With r2SCAN+U, we obtain for V3Rb2O8 [P4bm] (remark: without scattering by spins) a BTE-calculated LTC along the a axis at room temperature using r2SCAN+U of 1.28 W/(m·K), a κ_lat,b (300 K, BTE, r²SCAN+U) of 1.28 W/(m·K), a r²SCAN+U Boltzmann transport lattice thermal conductivity κ_lat along [001] at room temperature of 0.42 W/(m·K), a lattice thermal conductivity along the most conductive direction at room temperature (BTE, r2SCAN+U) of 1.28 W/(m·K) and an orientation-averaged κph at room temperature with all elements monoisotopic (Boltzmann transport, r2SCAN with a Hubbard U correction) of 1.00 W/(m·K).